Calculated properties

Formula & Symmetry & Theory & Position of the main maximum of −Im(1/ε) in TD-DFT [eV] \\
\hline
LiNbB4 & P6/mmm & time-dependent r2SCAN & 22.5 \\
WMoRu2 & Pmm2 & time-dependent r2SCAN & 27.3 \\